At the DFT (r2SCAN) level, Sc3SiSe2 (C2/c) shows a highest phonon frequency of 351 cm-1, a mean phonon frequency of 196 cm-1, a Debye temperature of the mean phonon frequency of 376 K, a widest phonon gap of 66 cm-1, a zero point energy of 36.4 meV/atom and an isochoric specific heat at 298 K of 0.429 J/(g K).
At the DFT (r2SCAN) level, Zr5Ru6In (Immm) shows a formation energy of -0.7 eV/atom.